First-principles data

Formula  Symmetry  Functional  Result
Au2Rb4SbP  Amm2  r2SCAN+rVV10  electric field gradient V_zz at Sb -14.2 ×10²¹ V/m²; asymmetry parameter of the electric field gradient at Sb 0.35; Sb quadrupolar coupling constant C_Q (absolute value) 186 MHz; position of the highest-frequency peak in the antimony NQR spectrum 54.5 MHz; electric field gradient V_zz at P -3.43 ×10²¹ V/m²; asymmetry parameter of the electric field gradient at P 0.09
GaIn10Mg4  I4/m  r2SCAN  electric field gradient V_zz at Mg 0.77 ×10²¹ V/m²; asymmetry parameter of the electric field gradient at Mg 0.61; Mg quadrupolar coupling constant C_Q (absolute value) 3.72 MHz; position of the highest-frequency peak in the magnesium NQR spectrum 1.05 MHz; electric field gradient V_zz at Ga 0.17 ×10²¹ V/m²; asymmetry parameter of the electric field gradient at Ga 0.00
BaLa2O4  Pnma  r2SCAN  electric field gradient V_zz at Ba 5.46 ×10²¹ V/m²; asymmetry parameter of the electric field gradient at Ba 0.37; Ba quadrupolar coupling constant C_Q (absolute value) 31.1 MHz; position of the highest-frequency peak in the barium NQR spectrum 15.9 MHz
Ag2VO6P  C2/m  r2SCAN  electric field gradient V_zz at Ag -10.1 ×10²¹ V/m²; asymmetry parameter of the electric field gradient at Ag 0.27; electric field gradient V_zz at V -4.37 ×10²¹ V/m²; asymmetry parameter of the electric field gradient at V 0.29; V quadrupolar coupling constant C_Q (absolute value) 5.50 MHz; position of the highest-frequency peak in the vanadium NQR spectrum 1.17 MHz
BaV13O18  P1  r2SCAN+U  electric field gradient V_zz at Ba -2.64 ×10²¹ V/m²; asymmetry parameter of the electric field gradient at Ba 0.95; Ba quadrupolar coupling constant C_Q (absolute value) 15.1 MHz; position of the highest-frequency peak in the barium NQR spectrum 8.60 MHz
Zr4AlSe8  F-43m  r2SCAN  electric field gradient V_zz at Al 0.00 ×10²¹ V/m²; electric field gradient V_zz at Zr 0.19 ×10²¹ V/m²; asymmetry parameter of the electric field gradient at Zr 0.00; Zr quadrupolar coupling constant C_Q (absolute value) 0.819 MHz; position of the highest-frequency peak in the zirconium NQR spectrum 0.246 MHz
InFe2La  Pmma  r2SCAN  electric field gradient V_zz at La 2.67 ×10²¹ V/m²; asymmetry parameter of the electric field gradient at La 0.29; La quadrupolar coupling constant C_Q (absolute value) 13.3 MHz; position of the highest-frequency peak in the lanthanum NQR spectrum 2.83 MHz; electric field gradient V_zz at In 3.95 ×10²¹ V/m²; asymmetry parameter of the electric field gradient at In 0.86
PdS  P42/mmc  r2SCAN  electric field gradient V_zz at S 4.01 ×10²¹ V/m²; asymmetry parameter of the electric field gradient at S 0.00; S quadrupolar coupling constant C_Q (absolute value) 6.73 MHz; position of the highest-frequency peak in the sulfur NQR spectrum 3.37 MHz